DFT results

We ran r2SCAN on the 4H-SiC–a-SrTiO3 interface (remark: a learned potential made the glass) and found that its gate insulator density ρ_ins is 3.83 g/cc and its optical dielectric constant of the insulator is 3.48.